r²SCAN+rVV10 predicts that Cu2HgSnS4 (space group I-42m) has a cell volume V (Z = 2) of 336.5 Å³.
GGA-PBEsol predicts that GaAlSe3 (space group R-3c) has a cell volume (hexagonal axes, Z = 6) of 646.3 Å³ and a volume per atom of 21.54 Å³.
r²SCAN+rVV10 gives Bi2OS2 (space group P4/nmm) a volume of the conventional unit cell of 217.2 Å³, a number of formula units Z of 2 and a volume per atom of 21.72 Å³.
r²SCAN-L gives ScAl2Ga6 (space group P6/mmm) a unit-cell volume of 155.4 Å³ and a number of atoms in the cell of 9.
r²SCAN gives the V-Pd-Au compound V5Pd4Au6 (space group C2/m) a volume of the unit cell (Z = 2) of 470.1 Å³ and a volume per atom of 15.67 Å³.
r²SCAN gives GaRhCl6 (space group C2/c) a unit-cell volume (Z = 4) of 737.6 Å³.
LDA predicts that AgCuCdSnS4 (space group I-4) has a conventional cell volume of 346.2 Å³, a number of atoms in the cell of 16 and a volume per atom of 21.64 Å³.
r²SCAN gives Al10NiMgTl2F36 (space group P3m1) a unit cell volume (50 atoms) of 700.0 Å³.
r²SCAN+rVV10 gives Al4Te2SeS (space group R3m) a volume of the conventional unit cell (hexagonal axes) of 651.0 Å³, a number of atoms in the cell of 24 and a volume per atom of 27.12 Å³.
r²SCAN+rVV10 gives Sb4O4BrF3 (space group P2_1/m) a unit cell volume of 441.1 Å³ and a number of atoms in the cell of 24.
revPBE gives NbTi3O8 (space group P63mc) a conventional cell volume of 293.9 Å³ and a number of atoms in the cell of 24.
vdW-DF2 gives Au7Cu (space group Fmmm) a unit cell volume (Z = 4) of 628.7 Å³.
HSE12s gives the Y-Au-Li compound Y4Au3Li (space group P4/mmm) a unit-cell volume of 191.3 Å³ and a number of formula units Z of 1.
r²SCAN+rVV10 predicts that Ag2BaSiS4 (space group I222) has a cell volume of 362.4 Å³ and a number of formula units Z of 2.
r²SCAN+rVV10 predicts that Au7Cu2PtCoO2 (space group P3m1) has a conventional cell volume (13 atoms) of 186.3 Å³.
r²SCAN predicts that KGa3 (space group I-4m2) has a conventional cell volume of 571.4 Å³ and a number of atoms in the cell of 24.
r²SCAN gives chalcopyrite AlGaP2 a volume of the unit cell of 326.6 Å³ and a number of atoms in the cell of 16.
r²SCAN+rVV10 gives PbAs2Te4 (space group P21/m) a unit cell volume (14 atoms) of 439.9 Å³.
GGA-PBEsol gives SbGe2 (space group P2) a cell volume of 259.1 Å³ and a number of formula units Z of 4.
r²SCAN predicts that lanthanum scandium aluminum sulfide (La2ScAlS6) (space group P2_1/c) has a unit-cell volume of 434.8 Å³, a number of atoms in the cell of 20 and a volume per atom of 21.74 Å³.
r²SCAN gives beryllium telluride (BeTe) (space group Fm-3m) a volume of the conventional unit cell of 154.8 Å³, a number of atoms in the cell of 8 and a volume per atom of 19.35 Å³.
PET-OMat-S (machine-learned potential) gives manganese cobalt germanide (Mn3Co3Ge2) (space group Amm2) a conventional cell volume (Z = 2) of 192.0 Å³.
HSE gives the Mo-Ir compound MoIr (space group P4/mmm) a conventional cell volume (Z = 1) of 29.04 Å³.
r²SCAN predicts that iron cobalt aluminum boride (Fe2Co7Al2B8) (space group Immm) has a cell volume of 321.9 Å³, a number of atoms in the cell of 38 and a volume per atom of 8.470 Å³.
r²SCAN predicts that SrFeBi2O6 (space group R3) has a unit-cell volume (hexagonal axes, Z = 3) of 439.6 Å³.
r²SCAN gives La2Pt6CuB (space group R-3m) a unit cell volume (hexagonal axes) of 548.4 Å³ and a number of formula units Z of 3.
r²SCAN gives magnesium aluminum antimonide (Mg16Al12Sb) (space group Cm) a cell volume V (Z = 2) of 1157 Å³ and a volume per atom of 19.95 Å³.
r²SCAN predicts that indium germanide (In3Ge) (space group I4/mmm) has a cell volume V (8 atoms) of 193.9 Å³.
PET-MAD-S 1.6 (machine-learned potential) predicts that copper zinc hafnium selenide (Cu2ZnHfSe4) (space group I-42m) has a unit-cell volume (Z = 2) of 365.5 Å³.
rVV10 predicts that C6H17AsN2O5 (space group P-1) (remark: doubtful: the cell isn't fully relaxed) has a unit cell volume of 512.2 Å³ and a number of atoms in the cell of 62.
PW91 gives rubidium potassium chloride (RbKCl2) (space group P4/mmm) a cell volume of 141.4 Å³ and a number of formula units Z of 1.
HISS gives lanthanum cobalt germanide (LaCoGe) (space group I4_1md) (remark: doubtful: it relaxed to a cell whose proportions differ from the given one's by over 8%) a unit cell volume of 255.3 Å³ and a number of formula units Z of 4.